[PET-OMat-S (machine-learned potential)] half-Heusler ScPdSb: volume of the conventional unit cell (Z = 4) = 259.7 Å³, volume per atom = 21.64 Å³
[GGA-PBEsol] KLaInTaO6 [#99]: volume of the conventional unit cell (10 atoms) = 136.0 Å³
[GGA-PBEsol] Sr3CaSe8 [P2]: volume of the conventional unit cell = 326.3 Å³, number of formula units Z = 1, volume per atom = 27.19 Å³
[PET-OMat-S (machine-learned potential)] NaNi2In2 [P-1]: volume of the conventional unit cell (5 atoms) = 101.7 Å³, volume per atom = 20.34 Å³
[rMS-RPBEl] InAl3N3P [Pm]: volume of the conventional unit cell (8 atoms) = 111.5 Å³
[PET-OMAD-S (machine-learned potential)] BiNbO4 [#65]: volume of the conventional unit cell = 168.7 Å³, number of formula units Z = 2
[optB86b-vdW] YBi2O4Cl [#123]: volume of the conventional unit cell (8 atoms) = 133.4 Å³, volume per atom = 16.67 Å³
[rVV10] triclinic CuWO4 [P-1]: volume of the conventional unit cell = 138.8 Å³, number of atoms in the cell = 12, volume per atom = 11.57 Å³
[GGA-PBEsol] Ga5Al2N5P2 [#8]: volume of the conventional unit cell (28 atoms) = 371.9 Å³, volume per atom = 13.28 Å³
[r²SCAN] Zr2ScFe2Cu [#107]: volume of the conventional unit cell (Z = 4) = 385.6 Å³
[EAM (force field)] TiAl5 [#12]: volume of the conventional unit cell (Z = 2) = 203.8 Å³
[r²SCAN+rVV10] RbInThBr6 [#163]: volume of the conventional unit cell = 737.5 Å³, number of formula units Z = 2, volume per atom = 40.97 Å³
[rev-vdW-DF2] YTeI [Pmmn]: volume of the conventional unit cell (6 atoms) = 228.5 Å³, volume per atom = 38.08 Å³
[LDA] KAlSi [#194]: volume of the conventional unit cell = 159.6 Å³, number of atoms in the cell = 6
[r²SCAN] Zr5IrSb3 [#193]: volume of the conventional unit cell (18 atoms) = 384.7 Å³, volume per atom = 21.37 Å³
[GGA-PBEsol] LaCuRuGe2 [#22]: volume of the conventional unit cell = 360.4 Å³, number of formula units Z = 4, volume per atom = 18.02 Å³
[r²SCAN+rVV10] AuAlTe2 [#122]: volume of the conventional unit cell = 473.3 Å³, number of atoms in the cell = 16, volume per atom = 29.58 Å³
[r²SCAN] Na2O [#62]: volume of the conventional unit cell = 154.8 Å³, number of formula units Z = 4
[PBE0] CaZnSi2N4 [#82]: volume of the conventional unit cell = 179.5 Å³, number of atoms in the cell = 16
[r²SCAN] Li2Pt2B [#127]: volume of the conventional unit cell (Z = 2) = 135.7 Å³
[optB88-vdW] cubic perovskite PbSnO3: volume of the conventional unit cell (Z = 1) = 71.83 Å³
[r²SCAN+rVV10] Ca3Al2O6 [#166]: volume of the conventional unit cell (hexagonal axes) = 1350 Å³, number of formula units Z = 9
[LDA] Mg2Zn3O5 [#119]: volume of the conventional unit cell = 230.4 Å³, number of atoms in the cell = 20, volume per atom = 11.52 Å³
[GGA-PBEsol] CsRbSnI6 [#131]: volume of the conventional unit cell (Z = 2) = 760.6 Å³